Simulation summary

Crystal	Space group	Theory	Remark	Result
tetragonal RuTi<sub>2</sub>	I4/mmm, No. 139	DFT-r2SCAN	-	N_3d(E<sub>F</sub>) of Ti in states/(eV·Ti atom) 0.97; N_4d(E<sub>F</sub>) of Ru in states/(eV·Ru atom) 0.33
monoclinic Cu<sub>2</sub>K<sub>2</sub>S<sub>4</sub>Th	C2/m, No. 12	r²SCAN + spin-orbit coupling	The undoped crystal's own electrons and holes change the coefficient by 10 μV/K or more up to 10¹⁸ per cm³ at 900 K, and the second set's often at heavier doping and lower temperature too. Those values hang on the gap, and on giving electrons and holes the same relaxation time. r2SCAN usually makes a gap too narrow. HSE06 gives these bands a gap of 1.95 eV	conductivity-to-relaxation-time ratio (undoped, most conductive direction, 600 K) 8.2e-05 ×10¹⁸ per Ω m s; conductivity-to-relaxation-time ratio (undoped, most conductive direction, 900 K) 0.0081 ×10¹⁸ per Ω m s; relaxation-time-normalized conductivity at 600 K (undoped, second-highest principal value) 3.6e-05 ×10¹⁸ per Ω m s; relaxation-time-normalized conductivity at 900 K (undoped, second-highest principal value) 0.0035 ×10¹⁸ per Ω m s; lowest principal conductivity over scattering time at 600 K without doping 4e-06 ×10¹⁸ per Ω m s; lowest principal conductivity over scattering time at 900 K without doping 0.00029 ×10¹⁸ per Ω m s
BaCu2BiSb	P4/nmm	r²SCAN+rVV10	-	EFG V<sub>zz</sub> (Ba) 3.28 ×10²¹ V/m²; EFG asymmetry parameter η at the Ba site 0.00; absolute value of the nuclear quadrupole coupling constant of barium 18.7 MHz; highest NQR transition frequency for Ba 9.36 MHz; EFG V<sub>zz</sub> (Bi) -65.3 ×10²¹ V/m²; EFG asymmetry parameter η at the Bi site 0.00
monoclinic AuSb<sub>2</sub>Se	C2/m, No. 12	DFT-r2SCAN	-	interband part of Im ε(ω) at a photon energy of 0.5 eV 96; interband part of Im ε(ω) at a photon energy of 0.75 eV 90; interband part of Im ε(ω) at a photon energy of 1 eV 61; interband part of Im ε(ω) at a photon energy of 1.25 eV 39; interband part of Im ε(ω) at a photon energy of 1.5 eV 29; interband part of Im ε(ω) at a photon energy of 2 eV 12